Simulation summary

orthorhombic Nb-Pt compound NbPt2 (Immm, #71)
functional: PBEsol+SOC
rms Fermi velocity: 0.63 ×10⁶ m/s
ω_log: 16 meV
Allen–Dynes root-mean-square phonon frequency ω_2: 18 meV
EPC constant λ × second moment of the phonon energy ⟨ω²⟩: 130 meV²
energy below which phonons contribute 50% of the EPC constant λ: 17 meV
energy of the highest-frequency phonon mode: 34 meV

GdMg2MnH8 (P-3m1)
functional: r²SCAN
formation energy relative to the convex hull: 8 meV atom⁻¹
cohesion energy: 2.84 eV/atom
density ρ: 4.33 g/cm³